First-principles data

Formula, Space group, System, Functional, Remark, Result
La3ONSe2, C2/m, holes in the valence band, HSE06+SOC, -, Seebeck coefficient at 900 K and a carrier concentration of 1e+18 cm⁻³ 769 uV/K; Seebeck coefficient at 900 K and a carrier concentration of 1e+19 cm⁻³ 570 uV/K; Seebeck coefficient at 900 K and a carrier concentration of 1e+20 cm⁻³ 373 uV/K; Seebeck coefficient at 900 K and a carrier concentration of 1e+21 cm⁻³ 183 uV/K
melilite-type Be2Y2GeO7, -, holes in the valence band, HSE06+SOC, -, Seebeck coefficient at 900 K and a carrier concentration of 1e+18 cm⁻³ 872 uV/K; Seebeck coefficient at 900 K and a carrier concentration of 1e+19 cm⁻³ 674 uV/K; Seebeck coefficient at 900 K and a carrier concentration of 1e+20 cm⁻³ 476 uV/K; Seebeck coefficient at 900 K and a carrier concentration of 1e+21 cm⁻³ 277 uV/K
ZnRh2O4 (zinc rhodate), Fd-3m, holes in the valence band, r2SCAN+SOC, "The undoped crystal's own electrons and holes change the coefficient by 10 μV/K or more up to 10¹⁸ per cm³ at 900 K, and the second set's often at heavier doping and lower temperature too. Those values hang on the gap, and on giving electrons and holes the same relaxation time. r2SCAN usually makes a gap too narrow. HSE06 gives these bands a gap of 2.92 eV", Seebeck coefficient at 900 K and a carrier concentration of 1e+18 cm⁻³ 331 uV/K; Seebeck coefficient at 900 K and a carrier concentration of 1e+19 cm⁻³ 695 uV/K; Seebeck coefficient at 900 K and a carrier concentration of 1e+20 cm⁻³ 505 uV/K; Seebeck coefficient at 900 K and a carrier concentration of 1e+21 cm⁻³ 307 uV/K
Bi2OS2, P4/nmm, holes in the valence band, r2SCAN+SOC, "The undoped crystal's own electrons and holes change the coefficient by 10 μV/K or more up to 10¹⁸ per cm³ at 600 K and up to 10¹⁹ at 900 K, and the second set's often at heavier doping and lower temperature too. Those values, of which some even have their sign reversed, hang on the gap, and on giving electrons and holes the same relaxation time. r2SCAN usually makes a gap too narrow. HSE06 gives these bands a gap of 0.64 eV", Seebeck coefficient at 900 K and a carrier concentration of 1e+18 cm⁻³ -20 uV/K; Seebeck coefficient at 900 K and a carrier concentration of 1e+19 cm⁻³ 211 uV/K; Seebeck coefficient at 900 K and a carrier concentration of 1e+20 cm⁻³ 196 uV/K; Seebeck coefficient at 900 K and a carrier concentration of 1e+21 cm⁻³ 76 uV/K
BaBiBS4, C2/m, electrons, r2SCAN+SOC, -, Seebeck coefficient at 900 K and a carrier concentration of 1e+18 cm⁻³ -740 uV/K; Seebeck coefficient at 900 K and a carrier concentration of 1e+19 cm⁻³ -542 uV/K; Seebeck coefficient at 900 K and a carrier concentration of 1e+20 cm⁻³ -343 uV/K; Seebeck coefficient at 900 K and a carrier concentration of 1e+21 cm⁻³ -144 uV/K
TlNbOBr4, C2, electrons, r2SCAN+SOC, "The undoped crystal's own electrons and holes change the coefficient by 10 μV/K or more up to 10¹⁸ per cm³ at 900 K, and the second set's often at heavier doping and lower temperature too. Those values hang on the gap, and on giving electrons and holes the same relaxation time. r2SCAN usually makes a gap too narrow. HSE06 gives these bands a gap of 1.71 eV", Seebeck coefficient at 900 K and a carrier concentration of 1e+18 cm⁻³ -663 uV/K; Seebeck coefficient at 900 K and a carrier concentration of 1e+19 cm⁻³ -482 uV/K; Seebeck coefficient at 900 K and a carrier concentration of 1e+20 cm⁻³ -285 uV/K; Seebeck coefficient at 900 K and a carrier concentration of 1e+21 cm⁻³ -95 uV/K
Al2WO6, P42/mnm, electrons, HSE06+SOC, -, Seebeck coefficient at 900 K and a carrier concentration of 1e+18 cm⁻³ -655 uV/K; Seebeck coefficient at 900 K and a carrier concentration of 1e+19 cm⁻³ -457 uV/K; Seebeck coefficient at 900 K and a carrier concentration of 1e+20 cm⁻³ -263 uV/K; Seebeck coefficient at 900 K and a carrier concentration of 1e+21 cm⁻³ -100 uV/K
Ba3SiO5 (tribarium silicate), P-43m, electrons in the conduction band, HSE06+SOC, -, Seebeck coefficient at 900 K and a carrier concentration of 1e+18 cm⁻³ -526 uV/K; Seebeck coefficient at 900 K and a carrier concentration of 1e+19 cm⁻³ -329 uV/K; Seebeck coefficient at 900 K and a carrier concentration of 1e+20 cm⁻³ -148 uV/K
Cr2GaNaO8, C2/m, electrons in the conduction band, r2SCAN+SOC, -, Seebeck coefficient at 900 K and a carrier concentration of 1e+18 cm⁻³ -800 uV/K; Seebeck coefficient at 900 K and a carrier concentration of 1e+19 cm⁻³ -602 uV/K; Seebeck coefficient at 900 K and a carrier concentration of 1e+20 cm⁻³ -404 uV/K; Seebeck coefficient at 900 K and a carrier concentration of 1e+21 cm⁻³ -207 uV/K
Ba3Sb2O6, P-1, electrons in the conduction band, HSE06+SOC, -, Seebeck coefficient at 900 K and a carrier concentration of 1e+18 cm⁻³ -739 uV/K; Seebeck coefficient at 900 K and a carrier concentration of 1e+19 cm⁻³ -541 uV/K; Seebeck coefficient at 900 K and a carrier concentration of 1e+20 cm⁻³ -343 uV/K; Seebeck coefficient at 900 K and a carrier concentration of 1e+21 cm⁻³ -149 uV/K
Zr2RuPtSb2, I-42d, electrons, r2SCAN+SOC, "The undoped crystal's own electrons and holes change the coefficient by 10 μV/K or more up to 10¹⁸ per cm³ at 900 K, and the second set's often at heavier doping and lower temperature too. Those values hang on the gap, and on giving electrons and holes the same relaxation time. HSE06 gives these bands a gap of 1.59 eV", Seebeck coefficient at 900 K and a carrier concentration of 1e+18 cm⁻³ -728 uV/K; Seebeck coefficient at 900 K and a carrier concentration of 1e+19 cm⁻³ -552 uV/K; Seebeck coefficient at 900 K and a carrier concentration of 1e+20 cm⁻³ -357 uV/K; Seebeck coefficient at 900 K and a carrier concentration of 1e+21 cm⁻³ -179 uV/K
β-silver vanadium trioxide, Cm, holes in the valence band, HSE06+SOC, "The holes are so heavy that they may hop rather than move in bands, which the calculation assumes", Seebeck coefficient at 900 K and a carrier concentration of 1e+18 cm⁻³ 819 uV/K; Seebeck coefficient at 900 K and a carrier concentration of 1e+19 cm⁻³ 620 uV/K; Seebeck coefficient at 900 K and a carrier concentration of 1e+20 cm⁻³ 422 uV/K; Seebeck coefficient at 900 K and a carrier concentration of 1e+21 cm⁻³ 222 uV/K